Calculations on Cu1 Hf1 (Cmme, no. 67) with HSE06 hybrid DFT yield a cell volume V of 136.8 Å³ and a number of formula units Z of 4.
Calculations on YPb2NbO6 (C2/m) with SevenNet-0 (machine-learned potential) yield a cell volume V of 298.3 Å³ and a number of atoms in the cell of 20.
With r2SCAN+rVV10, we obtain for Cl1 I1 Pb1 (C2/m, no. 12) a cell volume V of 383.4 Å³ and a number of formula units Z of 4.
With r2SCAN+rVV10, we obtain for AgAlSeS (Pmm2) a cell volume V of 90.12 Å³ and a number of formula units Z of 1.
Calculations on NaCl-type YbS with rVV10 yield a cell volume V (Z = 4) of 175.7 Å³ and a volume per atom of 21.96 Å³.
With optB88-vdW, we obtain for La2 Pt3 Zn3 (Amm2, no. 38) a cell volume V of 323.9 Å³, a number of formula units Z of 2 and a volume per atom of 20.25 Å³.
Calculations on Bi1 Mg1 Mn1 (F-43m, no. 216) with DFT (PBEsol) yield a cell volume V (12 atoms) of 272.9 Å³ and a volume per atom of 22.74 Å³.
With MS2, we obtain for hexagonal Y2O3 (P-3m1, no. 164) a cell volume V of 67.28 Å³ and a number of atoms in the cell of 5.
Calculations on Zr4Nb4Mo (I4/mmm) with PET-OMat-S (machine-learned potential) yield a cell volume V of 359.8 Å³, a number of formula units Z of 2 and a volume per atom of 19.99 Å³.
Calculations on Ge1 Nb1 O4 (I-4, no. 82) with r2SCAN+D3(BJ)-ATM yield a cell volume V of 250.0 Å³ and a number of atoms in the cell of 12.
With DFT (PBE), we obtain for zinc blende BeS a cell volume V (8 atoms) of 115.9 Å³.
With DFT (PBEsol), we obtain for Pt1 Ru2 Zr3 (P4/mmm, no. 123) a cell volume V (6 atoms) of 104.0 Å³.
Calculations on Ag2 Fe1 O4 (Fd-3m, no. 227) with r2SCAN meta-GGA yield a cell volume V (Z = 8) of 702.8 Å³.
With r2SCAN+U, we obtain for F6 Mn1 Rb2 (P6_3mc, no. 186) a cell volume V (Z = 2) of 290.3 Å³.
With r2SCAN+rVV10, we obtain for Pd2 S1 Se1 (Ama2, no. 40) a cell volume V of 1775 Å³ and a number of atoms in the cell of 96.
With rigid-ion Morse (force field), we obtain for Ba3 O9 Ti2 Zr1 (Cmmm, no. 65) a cell volume V of 404.0 Å³, a number of atoms in the cell of 30 and a volume per atom of 13.47 Å³.